First-principles data

## tetragonal LaMg2Ag2 [I4/mmm]
DFT-r2SCAN results
states at the Fermi level: 0.73 per eV per atom

## monoclinic Ba2Al2Si3 [C2/m]
DFT-r2SCAN results
states at the Fermi level: 0.39 per eV per atom

## orthorhombic BaPt2Al5 [Immm]
DFT-r2SCAN results
states at the Fermi level: 0.27 per eV per atom

## Y4SnCSb [Cmcm]
DFT-r2SCAN results
states at the Fermi level: 0.58 per eV per atom

## orthorhombic BaNb2F11 [Ibam]
DFT-r2SCAN results
states at the Fermi level: 0.091 per eV per atom

## PuCBr [C2/m]
r²SCAN+rVV10 results
states at the Fermi level: 0.15 per eV per atom

## trigonal Nb10Ge6N [P-31m]
DFT-r2SCAN results
states at the Fermi level: 0.59 per eV per atom

## cubic TiCoRhSi [F-43m]
DFT-r2SCAN results
states at the Fermi level: 0.11 per eV per atom